Calculated properties

formula	space group	method	remark	result
CrMn3	P-4m2	r²SCAN	-	cell volume V (Z = 2) 117.6 Å³
RbUO3	Pm-3m	r2SCAN+U	-	cell volume V (Z = 1) 81.55 Å³
AgAuSe₂	#12	r²SCAN	-	cell volume V 185.6 Å³; number of formula units Z 2; volume per atom 23.20 Å³
CaZnOS	#186	revPBE	-	cell volume V 146.0 Å³; number of formula units Z 2
BeZn₃Se₂Te₂	#25	SevenNet-l3i5 (machine-learned potential)	-	cell volume V 199.1 Å³; number of formula units Z 1
double perovskite Gd₂MgTiO₆	-	r²SCAN	-	cell volume V (20 atoms) 230.6 Å³
ordered MnS₀.₇₅Te₀.₂₅	#8	r²SCAN	not the ground state	cell volume V 394.7 Å³; number of atoms in the cell 16
ordered Hf₀.₂₅Zr₀.₇₅Se₂	#164	LDA	-	cell volume V (12 atoms) 281.2 Å³; volume per atom 23.43 Å³
AgCuPdBi	#216	LAK	-	cell volume V (16 atoms) 315.7 Å³
Zr4O4Te3S	R3	MACE-MPA-0 (machine-learned potential)	-	cell volume V (hexagonal axes, Z = 3) 625.7 Å³
Mn₁₆PbGe	#12	PET-OMat-S (machine-learned potential)	-	cell volume V 420.3 Å³; number of atoms in the cell 36
Sn₂Ge₂C	#8	PET-OMAD-S (machine-learned potential)	-	cell volume V 428.4 Å³; number of atoms in the cell 20
B₂NP	#160	GGA-PBEsol	-	cell volume V (hexagonal axes) 104.5 Å³; number of atoms in the cell 12
La3Mg3HfNbO12	Ia-3	r²SCAN	-	cell volume V 2170 Å³; number of formula units Z 8
Ge₂TiSiN₄	#82	GGA-PBE	-	cell volume V 217.1 Å³; number of formula units Z 2
HfGe₂SiO₈	#5	GGA-PBE	-	cell volume V (24 atoms) 423.4 Å³
KV₂F₆	#123	GGA-PBEsol	-	cell volume V 125.8 Å³; number of formula units Z 1; volume per atom 13.98 Å³
Y₃InAlN₅	#44	GGA-PBEsol	-	cell volume V 259.5 Å³; number of formula units Z 2
GaIn₂N₃	#156	PET-OMAD-S (machine-learned potential)	-	cell volume V 84.83 Å³; number of atoms in the cell 6; volume per atom 14.14 Å³
MoN	P63/mmc	r²SCAN	-	cell volume V 79.92 Å³; number of formula units Z 4; volume per atom 9.990 Å³
InW	#221	r²SCAN	-	cell volume V (Z = 1) 35.81 Å³
MgLaAgSiGe	#20	HSE	-	cell volume V (Z = 4) 418.8 Å³; volume per atom 20.94 Å³
SbTe5	P2/m	r2SCAN+rVV10	-	cell volume V 190.1 Å³; number of atoms in the cell 6
V5IrSi2	P-4m2	r²SCAN	-	cell volume V 102.6 Å³; number of atoms in the cell 8
Chevrel-phase Mo₆TlS₈	-	r²SCAN	-	cell volume V (hexagonal axes) 879.5 Å³; number of formula units Z 3; volume per atom 19.54 Å³
KLaS2	R-3m	r2SCAN+rVV10	-	cell volume V (hexagonal axes) 344.0 Å³; number of atoms in the cell 12; volume per atom 28.67 Å³
SnGeSi₄O₁₂	#5	SevenNet-l3i5 (machine-learned potential)	-	cell volume V 510.7 Å³; number of formula units Z 2
TiO₂(B)	#12	GGA-PBE	-	cell volume V 293.0 Å³; number of atoms in the cell 24
Ni₄InSn₇	#215	MACE-MPA-0 (machine-learned potential)	-	cell volume V (Z = 1) 248.4 Å³; volume per atom 20.70 Å³
LuCuHgAs₂	#156	GGA-PBEsol	-	cell volume V 106.7 Å³; number of formula units Z 1
ordered MgSe₀.₂₅S₀.₂₅Te₀.₅	#39	HSE	-	cell volume V 916.6 Å³; number of atoms in the cell 32
Tl3Mg2PaTe6	C2/m	r2SCAN+rVV10	-	cell volume V (24 atoms) 776.6 Å³